{"compound": "In4Y", "space_group": "Imma, no. 74", "method": "r2SCAN", "ρλ along the worst axis [×10⁻¹⁶ Ω m²]": 22.2}
{"compound": "BiAs3Se6", "space_group": "P21/m", "system": "(010) surface, 7.7 Å film", "method": "PBEsol", "surface energy γ [J/m²]": 0.31}
{"compound": "Er2Na3O6Tm", "space_group": "C2/m, no. 12", "method": "r²SCAN shifted to the HSE06 gap", "long-wavelength index of refraction": 1.80, "high-frequency dielectric constant ε∞": 3.24, "refractive index n (λ = 589 nm)": 1.83, "optical anisotropy Δn in the long-wavelength limit": 0.088, "birefringence at 589 nm": 0.093, "Abbe number": 43}
{"compound": "IrPtRh2", "space_group": "Pmmm, no. 47", "method": "r2SCAN", "perceptual lightness L*": 91, "colour parameter a*": -1, "CIE b*": 2, "chroma (C*ab)": 2}
{"compound": "Na2NpSbTe4", "space_group": "P2/m, no. 10", "system": "237Np Mössbauer spectrum", "method": "r²SCAN+rVV10", "Np Mössbauer isomer shift with respect to NpAl2 [mm/s]": 23}
{"compound": "LiHoO2", "space_group": "P21/c", "method": "HSE06", "remark": "4f levels left out", "calculated minimum vertical gap between the valence and conduction bands [eV]": 5.70}
{"compound": "As2CaMnPd", "space_group": "I-4m2, no. 119", "method": "r2SCAN", "magnetization M [μB per atom]": 0.79}
{"compound": "CFe4", "space_group": "P6122, no. 178", "method": "r²SCAN with spin-orbit coupling in second variation", "orbital moment mL of the most magnetic atom calculated with r²SCAN [μ_B]": 0.063}
{"compound": "Ti3MoGa2", "space_group": "P-3m1", "method": "r²SCAN, harmonic", "minimum optical phonon frequency at q = 0 (r2SCAN, imaginary given as negative) [cm-1]": 112, "max. phonon frequency at q = 0 (r2SCAN, without NAC) [cm-1]": 302, "lowest cell-doubling phonon frequency (r2SCAN, negative if imaginary) [cm-1]": 90, "largest imaginary phonon frequency (r2SCAN, given as negative, 0 if none) [cm-1]": 0, "max. phonon freq. (r2SCAN) [cm-1]": 322, "average phonon frequency ⟨ω⟩ calculated with r2SCAN [cm-1]": 208}
{"compound": "MnTi5", "space_group": "P4/mmm, no. 123", "method": "r2SCAN", "magnetization M [μB per atom]": 0.00}
{"compound": "MgNaSb", "space_group": "P4/nmm, no. 129", "system": "holes", "method": "r²SCAN with spin–orbit coupling", "Seebeck coefficient S at T = 600 K and doping concentration 1e+18 cm⁻³ [μV K⁻¹]": 616, "Seebeck coefficient S at T = 600 K and doping concentration 1e+19 cm⁻³ [μV K⁻¹]": 421, "Seebeck coefficient S at T = 600 K and doping concentration 1e+20 cm⁻³ [μV K⁻¹]": 246, "Seebeck coefficient S at T = 600 K and doping concentration 1e+21 cm⁻³ [μV K⁻¹]": 104}
{"compound": "BiLa2O4Te2Y", "space_group": "Amm2, no. 38", "system": "-2% [010] uniaxial strain", "method": "HSE06", "calculated bandgap energy [eV]": 1.71}